## InGa3TeSe3 (space group P3m1)
MACE-MPA-0+D3(BJ) (machine-learned potential) results
unit cell volume: 215.9 Å³
number of atoms in the cell: 8

## tetragonal Li6TlGe (space group P4/mmm)
DFT (r2SCAN) results
unit cell volume (8 atoms): 132.3 Å³

## cubic Laves phase Au2Na
DFT-PBE results
unit cell volume (Z = 8): 500.5 Å³

## cubic Sc17Co15 (space group Fm-3m)
DFT (r2SCAN) results
unit cell volume: 2040 Å³
number of formula units Z: 4

## hexagonal ZrN (space group P63/mmc)
DFT-PBEsol results
unit cell volume (Z = 2): 47.50 Å³

## orthorhombic SiIn (space group Amm2)
DFT (r2SCAN) results
unit cell volume: 343.0 Å³
number of atoms in the cell: 16

## tetragonal V4Cr (space group I4/m)
DFT-PBEsol results
unit cell volume (10 atoms): 125.4 Å³
volume per atom: 12.54 Å³

## Nb3Sb2Te5 (space group I-43m)
DFT-PBE results
unit cell volume (40 atoms): 973.2 Å³

## rhombohedral NaInSe2 (space group R3m)
r2SCAN-L results
unit cell volume (hexagonal axes): 295.0 Å³
number of atoms in the cell: 12

## monoclinic Au2SeCl6 (space group C2/c)
r2SCAN+rVV10 results
unit cell volume: 934.2 Å³
number of formula units Z: 4
volume per atom: 25.95 Å³

## hexagonal K6Na3GaP4 (space group P63/mmc)
r2SCAN+rVV10 results
unit cell volume: 734.2 Å³
number of atoms in the cell: 28

## monoclinic SrRh2Bi2 (space group P21/m)
PET-OMAD-S (machine-learned potential) results
unit cell volume (Z = 2): 236.4 Å³
volume per atom: 23.64 Å³

## LaYAl2O6 (space group P4/mmm)
DFT-PBE results
unit cell volume (Z = 1): 106.6 Å³

## Ta2NbWO8 (space group Pmmm)
DFT (r2SCAN) results
unit cell volume (Z = 1): 139.4 Å³
volume per atom: 11.62 Å³

## orthorhombic Ba2BiAs (space group Cmcm)
r2SCAN+rVV10 results
unit cell volume: 595.8 Å³
number of atoms in the cell: 16

## monoclinic CsRuP4O12 (space group P21)
DFT (r2SCAN) results
unit cell volume: 520.2 Å³
number of atoms in the cell: 36

## tetragonal CrTiTaO6 (space group P42nm)
DFT (r2SCAN) results
unit cell volume (18 atoms): 192.4 Å³
volume per atom: 10.69 Å³

## NbTe2 (space group Fd-3m)
r2SCAN+rVV10 results
unit cell volume (Z = 16): 1302 Å³
volume per atom: 27.12 Å³

## Al4InP2Sb3 (space group Imm2)
MACE-MPA-0 (machine-learned potential) results
unit cell volume: 534.9 Å³
number of atoms in the cell: 20

## cubic LiMoOsAl (space group F-43m)
DFT (r2SCAN) results
unit cell volume (16 atoms): 220.3 Å³
volume per atom: 13.77 Å³

## CuCoInO4 (space group Cm)
r2SCAN+U results
unit cell volume (Z = 2): 161.3 Å³

## tetragonal TaMo2B2 (space group P4/mbm)
DFT-PBEsol results
unit cell volume (10 atoms): 116.0 Å³

## orthorhombic PbCdSe2 (space group Pmc21)
hybrid DFT (HSE06) results
unit cell volume: 267.8 Å³
number of atoms in the cell: 8
volume per atom: 33.47 Å³

## cubic PdSb (space group F-43m)
RPBE results
unit cell volume: 223.9 Å³
number of formula units Z: 4

## Ca4CeN4 (space group C2/m)
DFT (r2SCAN) results
unit cell volume (18 atoms): 320.6 Å³
volume per atom: 17.81 Å³

## Cu2O (space group Pn-3m)
DFT-PBE results
unit cell volume: 80.53 Å³
number of formula units Z: 2
volume per atom: 13.42 Å³

## tetragonal PdCu3 (space group I4/mmm)
EAM (force field) results
unit cell volume (Z = 2): 101.4 Å³
volume per atom: 12.67 Å³

## cubic Nb4AlTe8 (space group F-43m)
DFT-PBEsol results
unit cell volume (52 atoms): 1355 Å³

## La2Hf2O7 pyrochlore
PET-OMAD-S (machine-learned potential) results
unit cell volume (88 atoms): 1246 Å³

## tetragonal Sc2MoO6 (space group I-42m)
PET-OMAD-S (machine-learned potential) results
unit cell volume: 215.6 Å³
number of formula units Z: 2
volume per atom: 11.98 Å³

## CoPtNi3Al3 (space group P4mm)
DFT (r2SCAN) results
unit cell volume (8 atoms): 94.90 Å³

## rhombohedral Zr2Ni2AlSb (space group R3m)
DFT (r2SCAN) results
unit cell volume (hexagonal axes, 18 atoms): 327.6 Å³